Within r²SCAN, CoSn in C2/m is found to have a volume of the conventional unit cell (Z = 8) of 257.5 Å³.

Within PBE, GeZr2O6 in C222, No. 21 is found to have a volume of the conventional unit cell (18 atoms) of 407.5 Å³ and a volume per atom of 22.64 Å³.

L12 Pt3Pd was studied in LDA, where its volume of the conventional unit cell equals 58.34 Å³, its number of formula units Z equals 1 and its volume per atom equals 14.58 Å³.

AlCu in P2/m, No. 10 was studied in PBEsol, where its volume of the conventional unit cell equals 79.17 Å³, its number of formula units Z equals 3 and its volume per atom equals 13.20 Å³.

Within r²SCAN, BeZn3S4 in R3m, No. 160 is found to have a volume of the conventional unit cell (hexagonal axes, 24 atoms) of 439.0 Å³ and a volume per atom of 18.29 Å³.

MgSO4 in Pmn21, No. 31 was studied in HSE06, where its volume of the conventional unit cell (12 atoms) equals 130.0 Å³.

Al2InP2As in Imm2, No. 44 was studied in LDA, where its volume of the conventional unit cell equals 265.4 Å³ and its number of formula units Z equals 2.

BiGeTaO6 in P-421m, No. 113 was studied in r²SCAN+rVV10, where its volume of the conventional unit cell equals 219.8 Å³, its number of atoms in the cell equals 18 and its volume per atom equals 12.21 Å³.

Within optB88-vdW, BaAg2F8 in I422 is found to have a volume of the conventional unit cell of 388.4 Å³, a number of formula units Z of 2 and a volume per atom of 17.66 Å³.

Within MACE-MPA-0 (machine-learned potential), AlFe2B2 MAB phase is found to have a volume of the conventional unit cell of 86.48 Å³ and a number of atoms in the cell of 10.

Within LDA, RbBF4 in P4/mbm, No. 127 (remark: doubtful: it relaxed to a cell whose proportions differ from the given one's by over 8%) is found to have a volume of the conventional unit cell of 131.4 Å³ and a number of formula units Z of 2.

Within PBEsol, ScY4Sb5 in I4/m, No. 87 is found to have a volume of the conventional unit cell of 556.6 Å³, a number of atoms in the cell of 20 and a volume per atom of 27.83 Å³.